DFT results

potassium triniobate (KNb<sub>3</sub>O<sub>8</sub>) (space group #63), interstitial hydrogen by r2SCAN with HSE06 band edges (remark: further charges may be stable) => unpaired-electron count n<sub>unp</sub> at a net charge of +1 0.00, unpaired-electron count n<sub>unp</sub> at a net charge of 0 1